First-principles data

Within r2SCAN+rVV10, europium hydroxide (Pmn21) is found to have a unit-cell volume of 141.0 Å³, a number of formula units Z of 2 and a volume per atom of 10.07 Å³.
Within r2SCAN+rVV10, lanthanum zirconate (Fd-3m) is found to have a unit-cell volume of 1254 Å³, a number of atoms in the cell of 88 and a volume per atom of 14.25 Å³.
Within r2SCAN+U, Rb2KMnO4 (Imm2) is found to have a unit-cell volume of 323.2 Å³ and a number of atoms in the cell of 16.
PdPtCuZn (F-43m) was studied in r²SCAN, where its unit-cell volume (16 atoms) equals 217.6 Å³.
RbLiZnS2 (I-4m2) was studied in r2SCAN+rVV10, where its unit-cell volume (Z = 2) equals 211.2 Å³.
Be4FeSn (F-43m) was studied in B1WC, where its unit-cell volume (24 atoms) equals 231.9 Å³.
Within r²SCAN, FeScO2(OH)2 (P21) is found to have a unit-cell volume (Z = 2) of 142.2 Å³.
Within HISS, Sn3S2I2 (C2/m) is found to have a unit-cell volume (Z = 2) of 485.7 Å³.